DFT results

Crystal; Space group; Case; Theory; Formation energy [eV/atom]
C6H12N2O7Te; P-1; -; r2SCAN+rVV10; -0.60
Ag₃Pt₂Y; Imm2, No. 44; -; PBEsol; -0.45
RbCsSiTe₂Se; C2/m, No. 12; -; r2SCAN+rVV10; -0.93
B3AsSb2; Cm; -; PBEsol; 0.60
C₈H₄IO₃Re; P2₁2₁2₁, No. 19; -; r2SCAN+rVV10; -0.24
AlGa3N3As; Cm; -; r2SCAN; -0.47
WMn2B; Cmcm; -; r2SCAN+rVV10; -0.23
RhLa₃Sb; Pnma, No. 62; -; r2SCAN+rVV10; -0.99
Fe3Pt12Ga; P4/mmm; -; r2SCAN; -0.34
Co₂TeSeS₂; P2₁, No. 4; 2/2 SL; MACE-MPA-0 (machine-learned potential); -0.27
Pt₃IrSb₈; R-3, No. 148; -; r2SCAN; -0.49
LaLuSe3; Cmcm; -; r2SCAN+rVV10; -2.25
ZnTlAlS4; I-4; -; r2SCAN; -0.82
Zn₂SrGe₂; C2/m, No. 12; -; r2SCAN; -0.42
PdTa₂Si₂; Immm, No. 71; -; LDA; -0.62
CaCdSi2P4; Pc; -; HSE06; -0.45